| formula | symmetry | functional | remark | result |
|---|---|---|---|---|
| Co$_2$N | Fd$\bar{3}$m | r2SCAN meta-GGA | - | net moment per formula unit 0.00 μB |
| Ca$_2$(CN$_2$)F$_2$ | P$\bar{3}$m1 | HSE06+D3 | - | total magnetic moment 0.00 μB per formula unit |
| VPtS2Se2 | P3m1 | PBE+D3(BJ) | another spin order may be lower | total magnetic moment 1.07 μB per formula unit |
| Hf$_9$Fe$_6$CoIn$_{14}$ | Fm$\bar{3}$m | DFT (PBE) | - | total magnetic moment per formula unit 0.00 μB |
| LaZrN$_2$ | Fd$\bar{3}$m | r2SCAN meta-GGA | - | net moment 0.00 μB/formula unit |
| Cs2Pd2NpTe4 | C2/m | r2SCAN+rVV10 | - | total magnetic moment 3.00 μB/formula unit |
| ThNi$_5$ | P6/mmm | r2SCAN meta-GGA | - | net magnetic moment 1.35 μB per formula unit |
| V$_6$NiSi | Pm$\bar{3}$ | r2SCAN meta-GGA | - | total spin moment per formula unit 2.80 μB |
| Ag$_8$Cu$_3$Co$_2$O$_{10}$ | Cm | PBE+U | - | magnetic moment 0.00 μB/formula unit |
| ScFe$_6$Ge$_6$ | Cmcm | r2SCAN meta-GGA | - | magnetic moment 0.00 μB per formula unit |
| Heusler SmAg2In | - | r2SCAN meta-GGA | 4f moments left out | total magnetic moment 0.00 μB per formula unit |
| MnGa | Pm$\bar{3}$m | r2SCAN meta-GGA | another spin order may be lower | total magnetic moment 3.45 μB per formula unit |
| Cd$_2$TeS | Pna2$_1$ | r2SCAN meta-GGA | - | magnetic moment 0.00 μB/formula unit |
| NaFeP | P4/nmm | r2SCAN+rVV10 | - | magnetic moment per formula unit 0.00 μB |
| Mg$_5$InAl$_9$Te$_{20}$ | I$\bar{4}$ | r2SCAN+rVV10 | - | magnetic moment 0.00 μB per formula unit |
| gamma-Bi$_2$WO$_6$ | - | r2SCAN meta-GGA | - | total magnetic moment per formula unit 0.00 μB |